Computed values

PbCdNiF6 [P-31c]
functional: r2SCAN+U
theoretical least direct gap: 4.48 eV
theoretical band gap with spin-orbit coupling: 4.09 eV

C2H8Cl2MnN4O2 [Iba2]
functional: r2SCAN+rVV10
energy above hull: 25 meV/atom
cohesive energy: 4.20 eV/atom
density: 2.04 g/cm³

rubidium tetrafluoroborate (RbBF4) [Pnma], (1 0 0) facet, outermost layer Rb, subsurface F, from the bulk band edges
functional: HSE06
surface electron affinity: -0.7 eV

ordered BeSn0.5Si0.5As2 [I-4], Ge substituting for As
functional: r2SCAN, against HSE06's band edges
defect's deepest level, from the nearer band edge: 0.26 eV
defect's acceptor level, above the valence-band top: 0.26 eV

NaLi3SiO4 [I4_1/a]
functional: r2SCAN shifted to the HSE06 gap
refractive index at 589 nm (across c): 1.58
refractive index at 589 nm (along c): 1.57

Ba2Sr2Ca3 [P-1]
functional: r2SCAN
cohesive energy: 1.97 eV/atom
density: 2.57 g/cm³

RuRhAl2 [Fm-3m]
functional: r2SCAN
bulk modulus: 221 GPa

YSc3O6 [Ia-3], N substituting for O
functional: r2SCAN with HSE06 band edges
remark: further charges may be stable
unpaired electrons (charge +2): 1
unpaired electrons (charge 0): 1
unpaired electrons (charge -1): 0.00

RbPaOBr4 [C2/m]
functional: HSE06
theoretical layer band gap: 3.84 eV

Tl2ZnBr3Cl [P21/m]
functional: r2SCAN+rVV10
volume: 31 Å³/atom

CuAg8Zn2 [C2/m]
functional: r2SCAN
states at the Fermi level per eV per atom of its element (Cu 3d): 0.090
states at the Fermi level per eV per atom of its element (Ag 4d): 0.040
states at the Fermi level per eV per atom of its element (Zn 3d): 0.005

SrCoCuGe2 [I-4m2]
functional: r2SCAN
bulk modulus: 78 GPa